According to r2SCAN+U+rVV10, Sc2Ti2O7 (C2/m) has a net spin moment of 0.00 Bohr magnetons per atom.